[r2SCAN+U shifted to the HSE06 gap] Na3CrBO7P in P2_1/m, #11: direct absorption onset at α = 1 μm⁻¹ = 5.38 eV, calculated E_onset − E_g = 0.22 eV, direct absorption onset at α = 10 μm⁻¹ = 6.24 eV, direct absorption coefficient at 589 nm = 0.00 per μm, η_max of an ideal 0.5 μm thick solar cell (direct transitions only) = 0.0 %